Simulation summary

Compound, Space group, Method, Mass-specific heat capacity at room temperature [J/g·K]
ordered In₀.₅Al₀.₅P, "P-4m2, no. 115", r²SCAN, 0.425
MnGa2Se4, I-4, r²SCAN, 0.325
Sc6WO12, R-3, r²SCAN, 0.560
In7AlAs8, F-43m, r2SCAN+rVV10, 0.264
ordered ZnTe₀.₇₅Se₀.₂₅, "P-43m, no. 215", r2SCAN+rVV10, 0.267